Simulation summary

1. face-centered cubic Pt(100)/tetragonal ThOTe(001) interface: r2SCAN+rVV10 (remark: this method failed a lab check: work of separation) interfacial work of separation 1.73 J/m²